Fe2PtPdGaSi (space group P4mm) by SevenNet-0 (machine-learned potential) => cell volume V 79.46 Å³, number of formula units Z 1
Ta6Al7 (space group R-3m) by r²SCAN => unit cell volume (hexagonal axes) 626.3 Å³, number of formula units Z 3
Mg2Cd5O7 (space group Imm2) by PET-OMat-S (machine-learned potential) => unit-cell volume 434.9 Å³, number of formula units Z 2
corundum-type titanium(III) oxide by MACE-MPA-0 (machine-learned potential) => unit cell volume (hexagonal axes, Z = 6) 316.8 Å³
Ge5C (space group I-4m2) by PBEsol => unit cell volume (12 atoms) 226.8 Å³
Hf3Nb4C3N4 (space group Cm) by PBEsol => cell volume V (Z = 2) 312.2 Å³, volume per atom 11.15 Å³
HfSn2S4Se2 (space group Cm) by rVV10 => cell volume (Z = 2) 446.0 Å³
Sc4SnO2Se (space group P-6m2) by LDA => unit cell volume 121.1 Å³, number of formula units Z 1
V5Re4S (space group Cmcm) by r²SCAN => unit cell volume 545.2 Å³, number of atoms in the cell 40
Fr2LiSbCl6 (space group Fm-3m) by r²SCAN+rVV10 => unit-cell volume (40 atoms) 1155 Å³, volume per atom 28.87 Å³
Ti6SnSb2 (space group P-62m) by PET-OMAD-S (machine-learned potential) => cell volume 165.8 Å³, number of formula units Z 1
ZrVC (space group P21/m) by GAM => conventional cell volume 83.89 Å³, number of atoms in the cell 6, volume per atom 13.98 Å³
AlBP2 (space group P-3m1) by LDA => unit-cell volume (8 atoms) 106.9 Å³
w-aluminum nitride by r²SCAN => cell volume 41.54 Å³, number of atoms in the cell 4
RbTlI2O6 (space group Pm) by BLYP => cell volume 216.8 Å³, number of formula units Z 1
LaSc3Te6 (space group P21/m) by r²SCAN+rVV10 => volume of the conventional unit cell (20 atoms) 599.2 Å³
Nb4B2SnGe (space group P-6m2) by PBEsol => cell volume 122.7 Å³, number of atoms in the cell 8
Ge2Sb2SeTe4 (space group Cm) by PBEsol => volume of the unit cell 521.2 Å³, number of atoms in the cell 18, volume per atom 28.96 Å³
MgCdS2 (space group P-4m2) by SCAN => volume of the conventional unit cell 95.15 Å³, number of formula units Z 1
Sb2SiSe5 (space group P21/c) by r²SCAN+rVV10 => unit cell volume (64 atoms) 1792 Å³
Hg2ZnTe3 (space group C2) by PBEsol => unit cell volume (12 atoms) 341.9 Å³
BaPdBi2 (space group Cmcm) by r²SCAN => conventional cell volume 498.2 Å³, number of formula units Z 4, volume per atom 31.14 Å³
CaZnAl (space group P4/nmm) by SCAN+rVV10 => unit-cell volume (6 atoms) 132.9 Å³
monoclinic ZrO2 (space group P21/c) by rigid-ion Morse (force field) => unit cell volume 141.6 Å³, number of atoms in the cell 12